Simulation summary

Crystal & Symmetry & Method & Result \\
\hline
RhIr2O6 & No. 136 & r2SCAN & unit cell volume (Z = 2) 189.7 Å³ \\
B3 beryllium telluride & - & LDA & unit cell volume (Z = 4) 171.6 Å³ \\
Cs2ZnSn4 & No. 5 & PBE & unit cell volume (14 atoms) 668.5 Å³ \\
MnOsAs & No. 189 & r2SCAN & unit cell volume (Z = 3) 134.7 Å³; volume per atom 14.97 Å³ \\
V2MoO6 & No. 162 & PBEsol+U & unit cell volume 91.20 Å³; number of formula units Z 1 \\
digallium pentatelluride & No. 12 & r²SCAN+D4 & unit cell volume (14 atoms) 453.9 Å³; volume per atom 32.42 Å³ \\
TiGe2O6 & No. 15 & PBEsol & unit cell volume (Z = 4) 464.8 Å³ \\
Sc2Hf2O7 & No. 12 & HSE06 & unit cell volume 320.0 Å³; number of formula units Z 2 \\
nickel diarsenate & No. 1 & r²SCAN+U & unit cell volume (Z = 3) 378.5 Å³ \\
Ni3InAl2 & No. 123 & PET-OMat-S (machine-learned potential) & unit cell volume (Z = 1) 79.21 Å³; volume per atom 13.20 Å³ \\
MnRh2Ga & Fm-3m & PBEsol & unit cell volume (Z = 4) 212.6 Å³ \\
Hf4C3N & No. 166 & r2SCAN & unit cell volume (hexagonal axes) 294.7 Å³; number of atoms in the cell 24; volume per atom 12.28 Å³ \\